r2SCAN run on TaW2B4 in Immm finished: elastic constant (C11) = 623 GPa, elastic constant (C12) = 209 GPa, elastic constant (C13) = 213 GPa, elastic constant (C22) = 550 GPa, elastic constant (C23) = 254 GPa, elastic constant (C33) = 581 GPa